Calculated properties

crystal & space group & system & functional & remark & result \\
\hline
tetragonal AlCoIrMn & #129 & +2.4% strain along [001], no Poisson relaxation & GGA-PBEsol & - & magnetic moment per atom 1.05 μ_B/atom \\
B2 rhodium aluminide & #221 & Ru_Al defect, doped with 6.25% ruthenium & GGA-PBEsol & - & DOS near E_F (about ±0.4 eV) 0.458 states/eV per atom; spin polarisation near the Fermi level -11.84 % \\
wolframite indium orthotantalate & #13 & - & GGA-PBEsol & - & lowest zone-center optical phonon frequency (negative if imaginary) 105.0 cm-1 \\
orthorhombic MoY2O5 & #62 & - & r2SCAN+U & - & average volume per atom 11.4 A^3/atom \\
tetragonal AuPd3Fe4 & #139 & - & r²SCAN & - & G 72 GPa; E 190 GPa \\
tetragonal BiBaO2Br & #107 & - & evGW0@r2SCAN & - & calculated minimum direct energy gap 3.521 eV \\
C11H9CuIN3O & P-1 & - & r2SCAN+rVV10 & - & formation enthalpy -0.01 eV per atom \\
orthorhombic PdZn2O4 & #74 & n-type conduction & r2SCAN with spin–orbit coupling & The undoped crystal's own electrons and holes change the coefficient by 10 μV/K or more up to 10¹⁸ per cm³ at 300 K, up to 10¹⁹ at 600 K and up to 10²⁰ at 900 K, and the second set's often at heavier doping and lower temperature too. Those values hang on the gap, and on giving electrons and holes the same relaxation time. r2SCAN usually makes a gap too narrow. HSE06 gives these bands a gap of 1.53 eV & Seebeck coefficient at 600 K and a carrier concentration of 1e+18 cm⁻³ -186 μV K⁻¹; Seebeck coefficient at 600 K and a carrier concentration of 1e+19 cm⁻³ -280 μV K⁻¹; Seebeck coefficient at 600 K and a carrier concentration of 1e+20 cm⁻³ -255 μV K⁻¹; Seebeck coefficient at 600 K and a carrier concentration of 1e+21 cm⁻³ -123 μV K⁻¹ \\
orthorhombic dititanium carbide & #60 & - & r²SCAN & - & ρ(300 K) 85.3 μΩ·cm \\
monoclinic Sn3P4O14 & #14 & T/K = 300 & r²SCAN & - & phonon thermal conductivity 1.5 W/m·K; isotopically pure lattice thermal conductivity 1.5 W/m·K; lattice thermal conductivity at a grain size of 100 nm 1.1 W/m·K; lattice thermal diffusivity α_L 0.78 mm²/s; C_V 1.88 MJ/(m³ K); heat-capacity-weighted anharmonic phonon linewidth as a percentage of frequency 2.6 \\
cubic MoYBaKO6 & #216 & temperature: 300 & r²SCAN & - & lattice thermal conductivity along the most conductive direction at 300 K (BTE, r2SCAN) 3.06 W/m·K; directionally averaged lattice thermal conductivity κ_l at 300 K for a monoisotopic composition (Peierls–Boltzmann equation, r2SCAN) 3.08 W/m·K; four-phonon (4ph) share of scattering among the phonons responsible for heat transport at 300 K from the Peierls–Boltzmann equation in r2SCAN 20.1 %; phonon mean free path at 50% cumulative lattice thermal conductivity at 300 K (BTE, r2SCAN) 4.8 nm; lattice thermal conductivity along the a axis at 300 K from the Boltzmann transport equation with r2SCAN 3.06 W/m·K; component of the lattice thermal conductivity tensor along b at 300 K (DFT-r2SCAN, BTE) 3.06 W/m·K \\
monoclinic Bi2BaO4 & #12 & P = 4.5 GPa & HSE06+D3(BJ) & - & lowest zone-center optical phonon frequency (negative if imaginary) 44.74 cm-1 \\
SnSiSe3 & P21/c & - & r2SCAN+rVV10 & - & minimum silicon–selenium bond distance d_min 2.25 Å; minimum tin–selenium bond distance d_min 2.74 Å \\
orthorhombic Al5CuPdBa & #44 & - & r²SCAN & - & G 53.8 GPa; E 131 GPa; negative ratio of transverse to axial strain 0.21; calculated density 4.76 g cm⁻³; modulus of hydrostatic compression 74.9 GPa; universal anisotropy index (5G_V/G_R + K_V/K_R − 6) 0.14 \\
orthorhombic Co2TaZr & #38 & - & r²SCAN & - & Re(ε) at 633 nm 4.0; imaginary dielectric function ε_2(633 nm) 27 \\
EuCl4 & C2/m & - & r2SCAN+rVV10 & - & average volume per atom 32.1 A^3/atom \\